{"formula": "Na₂O", "sg": "Pn3̄m", "xc": "MACE-MPA-0+D3(BJ) (machine-learned potential)", "unit cell volume [Å³]": 121.8, "number of atoms in the cell": 6}
{"formula": "Pd₅Ni", "sg": "P6̄2m", "xc": "HSEsol", "conventional cell volume [Å³]": 84.73, "number of atoms in the cell": 6, "volume per atom [Å³]": 14.12}
{"formula": "diamond (C)", "xc": "r2SCAN", "unit-cell volume [Å³]": 45.24, "number of atoms in the cell": 8, "volume per atom [Å³]": 5.655}
{"formula": "Cs₃CeF₆", "sg": "Fm3̄m", "xc": "PBE", "unit-cell volume (40 atoms) [Å³]": 1094}
{"formula": "Ag₂CdGeS₄", "sg": "I4̄", "xc": "r2SCAN", "conventional cell volume [Å³]": 368.9, "number of atoms in the cell": 16}
{"formula": "L12 NiPt3", "sg": "Pm-3m", "xc": "r2SCAN", "volume of the unit cell (4 atoms) [Å³]": 57.18}
{"formula": "HfNiGa", "sg": "Pnma", "xc": "r2SCAN", "unit-cell volume [Å³]": 183.2, "number of formula units Z": 4}
{"formula": "HfNbTi2O8", "sg": "Pmmm", "xc": "MACE-MPA-0 (machine-learned potential)", "conventional cell volume (12 atoms) [Å³]": 139.9}